Calculated properties

Formula, Symmetry, Functional, Bader volume averaged over Cs sites [Å³], Bader volume averaged over Pb sites [Å³], Bader volume averaged over In sites [Å³], Bader volume averaged over Br sites [Å³]
cesium lead indium bromide (CsPbInBr4), "I4mm, #107", r²SCAN+rVV10, 41.3, 23.9, 38.8, 43.3